With r2SCAN+rVV10, we obtain for orthorhombic BaAg2SiTe4 in I222 a magnetization M of 0.0 Bohr magnetons per atom.
With r2SCAN+rVV10, we obtain for rhombohedral manganese platinum vanadium oxide (Mn2PtVO6) in R3 a theoretical density of 7.00 g/cm³, a decomposition energy (negative if stable) of 264 meV per atom and a crystal binding energy relative to isolated atoms of 5.31 eV per atom.
Calculations on trigonal Ti2Si3C3Sn2 in P3m1 (in the Pb2Si3C3Sn2 lattice) with rev-vdW-DF2 yield a computed band gap of 0.0 eV.
With PET-OMAD-S (machine-learned potential), we obtain for the (100) facet of orthorhombic tungsten molybdenum nitride (WMoN2) in Imm2 (thickness t = 5.7 Å) a surface energy per unit area of 1.9 J m⁻².